HSE predicts that the titanium niobium nitride TiNbN2 [P4/mmm, #123] ((001)-plane biaxial strain: +0.8%) (remark: doubtful) has a strain energy of 2.964 meV per atom. MACE-MPA-0+D3(BJ) (machine-learned potential) predicts that YBO2Se [Cmc21, #36] (ε_[010] = +1.2%, uniaxial) has a strain energy of 0.351 meV per atom and a longitudinal stress in uniaxial tension (+) or compression (−) of 0.481 GPa. SevenNet-l3i5 (machine-learned potential) gives the calcium copper oxide CaCuO2 [Cmmm, #65] (ε_[001] = +1%, uniaxial) a strain energy of 0.637 meV per atom and a longitudinal stress in uniaxial tension (+) or compression (−) of 1.676 GPa. LDA gives wurtzite magnesium telluride (ε_[11-20] = -1%, uniaxial) a strain energy of 0.343 meV per atom and a longitudinal stress in uniaxial tension (+) or compression (−) of -0.341 GPa.